Calculated properties

hawleyite (cadmium sulfide)
functional: PBE
unit cell volume (Z = 4): 209.3 Å³
volume per atom: 26.16 Å³

Cd4SSeTe2 in R3m
functional: r2SCAN
unit cell volume (hexagonal axes): 744.2 Å³
number of formula units Z: 3
volume per atom: 31.01 Å³